* (NH4)2ThW6(S2)6S2Cl14 (space group R-3): HSE06+D3 calculated least direct gap 3.28 eV, density 4.28 g/cm³
* ScNiPt6 (space group P4/mmm): r²SCAN net magnetic moment 0.00 μB/atom
* TbRhSb (space group Pnma): r²SCAN states at Fermi level with spin-orbit coupling 0.48 per eV per atom
* HfO2 (space group Pca21), Sr on Hf's site next to Ta on Hf's site: PBE0 (remark: some electrons of Sr_Hf–Ta_Hf(-4) may be the host's own) binding energy (positive if they attract) (Sr_Hf(-2) + Ta_Hf(-2) → Sr_Hf–Ta_Hf(-4)) -0.10 eV
* triclinic C22H34N2Ni2O20 (space group P-1): r2SCAN+rVV10 hole mass (at 11° from [110]) 38 m_e
* hexagonal ZrVB4 (space group P6/mmm): r²SCAN volume 9.0 Å³/atom
* trigonal LaMgPd2P2 (space group P-3m1): r²SCAN electron phonon coupling lambda 0.69, three lowest branches share of lambda 58 %, superconducting temperature 2.1 K, superconducting temperature anisotropic 2.8 K, superconducting temperature by McMillan's formula 2.5 K, superconducting temperature by Allen and Dynes formula 2.6 K
* monoclinic Sn3Se4 (space group C2/m): r2SCAN+rVV10 volume 27.5 Å³/atom
* tetragonal CaMg2NAs (space group P4/mmm): MS2 formation energy -0.90 eV/atom
* amorphous Se-S-Sb-Si-Ge (26.8 at.% S, 23 at.% Sb, 9 at.% Si and 7 at.% Ge, balance Se): HSE06 (remark: a learned potential made the glass) calculated gap without tail states 2.425 eV
* hexagonal La2ZnNiSb2 (space group P-6m2): r²SCAN resistivity times mean free path, ρλ (along c) 188.4 10⁻¹⁶ Ω m²
* monoclinic KNaPb2F6 (space group P2_1/c): r²SCAN calculated band gap 4.18 eV
* tetragonal LiEu2 (space group I4/mmm): r²SCAN formation energy 0.01 eV/atom
* hexagonal zirconium ditelluride (space group P6_3mc): r2SCAN+rVV10 field gradient Vzz (Zr) -4.28 ×10²¹ V/m², field gradient's asymmetry (Zr) 0.00, quadrupole coupling size (Zr) 18.2 MHz, highest NQR line (Zr) 5.47 MHz
* Heusler VNi2Al, (110) surface plane, film thickness 6.1 Å: mBEEF (remark: doubtful: it includes the strain energy of another functional's geometry) surface energy 2.17 J/m2
* monoclinic VMoNi4 (space group C2/m): r²SCAN nearest neighbours (Ni–Ni) 2.50 Å, nearest neighbours (V–Ni) 2.50 Å, nearest neighbours (Mo–Ni) 2.52 Å
* Na2B12I12 (space group P-1): r2SCAN+rVV10 calculated least direct gap 2.15 eV, calculated band gap with spin-orbit coupling 1.94 eV
* orthorhombic Mg2HgO3 (space group Pmmn): r2SCAN+rVV10 density 6.62 g/cm³, energy above competing phases 126 meV/atom, cohesive energy 4.19 eV/atom
* cubic RbHgF3 (100) on a cubic NaI (100) substrate: r2SCAN+rVV10 work of separation 0.88 J/m², shortest distance across 2.31 Å, interface dipole -1.04 eV
* tetragonal CaLa2Se4 (space group I-42d), (001) surface plane, terminated by a half layer of La over 2 Se, from the bulk band edges: r2SCAN+rVV10 surface electron affinity 2.63 eV
* rhombohedral Al5B2P2N5 (space group R3m): HSE06 density of states within about 0.4 eV of the Fermi level 0.084 states/eV per atom
* In4GaAl2As7 (space group R3m), neutral Ga-on-In antisite (site 4 of 4), 42-atom cell, from the pure elements: LDA (remark: doubtful: it includes the strain energy of another functional's geometry) formation energy -0.16 eV
* orthorhombic La2Mg4FeRh (space group Amm2): r²SCAN field gradient Vzz (Fe) 8.58 ×10²¹ V/m², field gradient's asymmetry (Fe) 0.71, field gradient Vzz (Rh) 13.7 ×10²¹ V/m², field gradient's asymmetry (Rh) 0.34
* LuCuB5O10 (space group Ibam): r2SCAN+U energy above hull 20 meV/atom, density 4.56 g/cm³
* monoclinic Ca2CrVO7 (space group Cm), (010) surface plane, terminated by Ca over 2 O: r2SCAN+U outer atoms move out from slab middle (Ca) -0.29 Å
* Hg5SSe3Te (space group Imm2): PET-OMat-S (machine-learned potential) lowest optical phonon at the zone centre (negative if imaginary) 16.26 cm⁻¹
* rhombohedral magnesium telluride (space group R3m): r2SCAN+rVV10 electron density of states mass 0.19 m_e, effective density of conduction states at 300 K 2.2e+18 per cm³, distance to the next conduction band 0.55 eV, hole mass 1.4 m_e, hole density of states mass 2.7 m_e, effective density of valence states at 300 K 1.1e+20 per cm³
* orthorhombic Mo2C (111) on an orthorhombic W2C (111) substrate: r2SCAN+rVV10 work of separation 6.91 J/m², shortest distance across 2.09 Å, contact potential -0.304 eV
* monoclinic Y2OI3 (space group C2/m): r2SCAN+rVV10 distance to the next valence band 2.27 eV
* C3H3N7O3 (space group P-1): HSE06 calculated band gap 4.25 eV
* cubic RuAl (110) on a tetragonal CuPN2 (110) substrate: r2SCAN+rVV10 shortest distance across 1.90 Å, interface dipole -0.44 eV
* Hf2MnRh (space group Fm-3m): r²SCAN interband ε2 (3 eV) 19, interband ε2 (5 eV) 11